Computed values

DFT-r2SCAN run on Pd₆SbTe₂ (space group I4mm) finished: energy above hull (E_hull) = 42 meV per atom, cohesive energy Ec = 3.89 eV/atom, density of states at the Fermi energy = 0.45 per eV per atom, unrenormalised electronic heat capacity coefficient = 9.63 mJ/(mol K²), crystallographic density Dx = 9.76 g cm⁻³, E_form (SOC) = -0.358 eV/atom
DFT-r2SCAN run on BaPtOsO₆ (space group P312) finished: energy above hull (E_hull) = 29 meV per atom, cohesive energy Ec = 5.11 eV/atom, density of states at the Fermi energy = 0.16 per eV per atom, unrenormalised electronic heat capacity coefficient = 3.33 mJ/(mol K²), crystallographic density Dx = 7.47 g cm⁻³, E_form (SOC) = -1.473 eV/atom
r2SCAN+rVV10 run on RbTl₃Pu₂Se₆ (space group C2/m) finished: energy above hull (E_hull) = 53 meV per atom, cohesive energy Ec = 3.78 eV/atom, density of states at the Fermi energy = 0.28 per eV per atom, unrenormalised electronic heat capacity coefficient = 7.8 mJ/(mol K²), crystallographic density Dx = 7.54 g cm⁻³, E_form (SOC) = -1.118 eV/atom
DFT-r2SCAN run on ScWRh6 (space group P4/mmm) finished: energy above hull (E_hull) = 0.0 meV per atom, cohesive energy Ec = 6.08 eV/atom, density of states at the Fermi energy = 0.56 per eV per atom, unrenormalised electronic heat capacity coefficient = 10.56 mJ/(mol K²), crystallographic density Dx = 12.21 g cm⁻³, E_form (SOC) = -0.494 eV/atom
r2SCAN+rVV10 run on Sr5CaAs4 (space group Immm) finished: energy above hull (E_hull) = 112 meV per atom, cohesive energy Ec = 3.67 eV/atom, density of states at the Fermi energy = 0.018 per eV per atom, unrenormalised electronic heat capacity coefficient = 0.4 mJ/(mol K²), crystallographic density Dx = 3.70 g cm⁻³
r2SCAN+U run on NiAlIrO₆ (space group P3̄1c) finished: energy above hull (E_hull) = 114 meV per atom, density of states at the Fermi energy = 0.31 per eV per atom, unrenormalised electronic heat capacity coefficient = 6.57 mJ/(mol K²), crystallographic density Dx = 6.97 g cm⁻³, E_form (SOC) = -1.510 eV/atom
DFT-r2SCAN run on Sc₆Sn₂ON (space group Fm3̄m) finished: energy above hull (E_hull) = 51 meV per atom, cohesive energy Ec = 5.29 eV/atom, density of states at the Fermi energy = 0.73 per eV per atom, unrenormalised electronic heat capacity coefficient = 17.3 mJ/(mol K²), crystallographic density Dx = 5.10 g cm⁻³, E_form (SOC) = -1.459 eV/atom
DFT-r2SCAN run on CuAgZn₂ (space group P4/mmm) finished: energy above hull (E_hull) = 67 meV per atom, cohesive energy Ec = 2.45 eV/atom, density of states at the Fermi energy = 0.24 per eV per atom, unrenormalised electronic heat capacity coefficient = 2.24 mJ/(mol K²), crystallographic density Dx = 8.93 g cm⁻³
DFT-r2SCAN run on Hf₄Ru₂In₅ (space group P2/m) finished: energy above hull (E_hull) = 57 meV per atom, cohesive energy Ec = 4.97 eV/atom, density of states at the Fermi energy = 0.52 per eV per atom, unrenormalised electronic heat capacity coefficient = 13.5 mJ/(mol K²), crystallographic density Dx = 10.76 g cm⁻³, E_form (SOC) = -0.421 eV/atom
DFT-r2SCAN run on Zr₂NbBi (space group P4/mmm) finished: energy above hull (E_hull) = 70 meV per atom, cohesive energy Ec = 5.27 eV/atom, density of states at the Fermi energy = 0.58 per eV per atom, unrenormalised electronic heat capacity coefficient = 5.52 mJ/(mol K²), crystallographic density Dx = 9.16 g cm⁻³, E_form (SOC) = -0.218 eV/atom
DFT-r2SCAN run on Ti₅Re₄Rh (space group P4/mmm) finished: energy above hull (E_hull) = 28 meV per atom, cohesive energy Ec = 6.46 eV/atom, density of states at the Fermi energy = 0.54 per eV per atom, unrenormalised electronic heat capacity coefficient = 12.7 mJ/(mol K²), crystallographic density Dx = 12.1 g cm⁻³, E_form (SOC) = -0.544 eV/atom
DFT-r2SCAN run on Pt₁₂Si₅ (space group I4/m) finished: energy above hull (E_hull) = 122 meV per atom, cohesive energy Ec = 5.96 eV/atom, density of states at the Fermi energy = 0.35 per eV per atom, unrenormalised electronic heat capacity coefficient = 14.3 mJ/(mol K²), crystallographic density Dx = 16.42 g cm⁻³, E_form (SOC) = -0.538 eV/atom [measured: density = 16.11 g/cm³ (β, Ni12P5 type)]